First-principles data

Calculations on Mg2NaKAs2 [P4mm] with r2SCAN yield a unit-cell volume of 150.2 Å³, a number of atoms in the cell of 6 and a volume per atom of 25.03 Å³.

Calculations on paramontroseite VO2 with r2SCAN yield a unit-cell volume of 126.5 Å³, a number of atoms in the cell of 12 and a volume per atom of 10.54 Å³.

With r2SCAN+U, we obtain for V4O7F5 [P1] a unit-cell volume of 199.8 Å³, a number of atoms in the cell of 16 and a volume per atom of 12.49 Å³.

Calculations on Al3GaAs4 [P-3m1] with r2SCAN yield a unit-cell volume of 147.0 Å³ and a number of formula units Z of 1.

Calculations on Al2IrCu3Ta2 [P4mm] with BEEF-vdW yield a unit-cell volume (Z = 1) of 115.8 Å³.

Calculations on ZnGeO3 [R32] with SevenNet-l3i5 (machine-learned potential) yield a unit-cell volume (hexagonal axes, 30 atoms) of 307.5 Å³.

Calculations on NbTe4 [P4/mcc] with PBE yield a unit-cell volume of 305.2 Å³, a number of formula units Z of 2 and a volume per atom of 30.52 Å³.

With MACE-MPA-0 (machine-learned potential), we obtain for Pt2V [I41/amd] a unit-cell volume of 354.2 Å³ and a number of formula units Z of 8.

Calculations on YCo2Al5 [Immm] with r2SCAN yield a unit-cell volume of 257.6 Å³ and a number of formula units Z of 2.

Calculations on Rh [Fm-3m] with r2SCAN yield a unit-cell volume of 55.78 Å³, a number of atoms in the cell of 4 and a volume per atom of 13.94 Å³.

Calculations on MnSiO2(OH)2 [P42cm] with PBE yield a unit-cell volume (16 atoms) of 178.1 Å³.

Calculations on 1T-Ta2CS2 with r2SCAN yield a unit-cell volume (Z = 1) of 82.75 Å³.

With PBE, we obtain for Cd5S4Se [Immm] a unit-cell volume of 428.5 Å³, a number of formula units Z of 2 and a volume per atom of 21.42 Å³.

With r2SCAN, we obtain for In4TeSe2S [Cm] a unit-cell volume of 466.1 Å³ and a number of formula units Z of 2.

Calculations on HgInAg6Mg4 [P2/m] with PBEsol yield a unit-cell volume of 215.5 Å³, a number of formula units Z of 1 and a volume per atom of 17.96 Å³.

Calculations on AlCaAsS [P3m1] with r2SCAN yield a unit-cell volume (4 atoms) of 93.64 Å³ and a volume per atom of 23.41 Å³.

Calculations on Ti2IrH2 [I4/mmm] with rev-vdW-DF2 yield a unit-cell volume of 101.7 Å³ and a number of formula units Z of 2.

Calculations on EuSe2 [I4/mcm] with r2SCAN yield a unit-cell volume (Z = 4) of 311.2 Å³ and a volume per atom of 25.93 Å³.

With LDA, we obtain for ZrSrO3 [Pnma] a unit-cell volume (20 atoms) of 267.3 Å³.

Calculations on In6PAs4Sb [P3m1] with rSCAN yield a unit-cell volume of 347.3 Å³ and a number of atoms in the cell of 12.

With r2SCAN+U+rVV10, we obtain for V2O14S3 [C2] a unit-cell volume of 506.5 Å³ and a number of atoms in the cell of 38.

With r2SCAN+rVV10, we obtain for GaHg2AgSe4 [I-42m] a unit-cell volume (Z = 2) of 427.7 Å³ and a volume per atom of 26.73 Å³.

With PBE+D3(BJ), we obtain for ZrCl4 [P2/c] (remark: doubtful) a unit-cell volume (10 atoms) of 275.5 Å³.

With optPBE-vdW, we obtain for RhZr [Cmcm] a unit-cell volume (16 atoms) of 294.5 Å³.

With r2SCAN, we obtain for Zr2NbMn2 [Immm] a unit-cell volume (Z = 2) of 172.2 Å³.

Calculations on GaCo4Mg3 [P4/mmm] with rMS-RPBEl (remark: doubtful: it relaxed to a cell whose proportions differ from the given one's by over 8%) yield a unit-cell volume of 110.4 Å³ and a number of atoms in the cell of 8.

With PBE+D3(BJ), we obtain for MoWN2Br2 [P-6m2] a unit-cell volume of 86.92 Å³, a number of formula units Z of 1 and a volume per atom of 14.49 Å³.

Calculations on InAlP2 [Cm] with HSEsol yield a unit-cell volume (24 atoms) of 538.8 Å³ and a volume per atom of 22.45 Å³.

Calculations on ZnBaGe2Se6 [P1] with PBEsol yield a unit-cell volume (20 atoms) of 516.6 Å³ and a volume per atom of 25.83 Å³.

With LDA+U, we obtain for Ag2CuSe [C2/m] a unit-cell volume (16 atoms) of 267.3 Å³.

With PBE, we obtain for W [Im-3m] a unit-cell volume (2 atoms) of 32.27 Å³.

With MS2, we obtain for AlGaP2 [P3m1] a unit-cell volume of 82.49 Å³ and a number of formula units Z of 1.